DFT results

Q: What does r²SCAN+rVV10 give for TmNiSn (Pnma, orthorhombic)?
A: The volume is 19 Å³ per atom.

Task: estimate the hybrid DFT (HSE06) result for TlTeI3 (P21/c).
Answer: volume 47 Å³ per atom